Simulation summary

With the study of adsorption in HSE06 (starting from r2SCAN+rVV10's structures), we obtain for a (100) slab of O5 Ta1 V1 (space group Pnma, orthorhombic) (slab: large) a H adsorption energy (HSE06) of -0.49 eV.
With the study of adsorption in HSE06 (starting from r2SCAN+rVV10's structures), we obtain for a (010) slab of Ag2 Ge1 S3 (space group Cmc21, orthorhombic) (slab: large) a H adsorption energy (HSE06) of 0.33 eV.